At the r²SCAN level, Fe4Rh5Au (P4/mmm) shows a density of states at the Fermi level of 0.47 per eV per atom.
At the r²SCAN level, Pd3AuAl2 (P21/m) shows a density of states at the Fermi level of 0.22 per eV per atom.
At the r²SCAN level, W2MoCr (P4/mmm) shows an asymmetry parameter η of the Cr EFG tensor of 0.00, a Cr NQCC (absolute value) of 5.14 MHz and a max. NQR freq. (Cr) of 2.57 MHz.
According to r²SCAN, the 119Sn Mössbauer resonance in Y2Sc3Sn4 (P21/c) has an average isomer shift relative to CaSnO3 or SnO2 of 1.82 mm/s.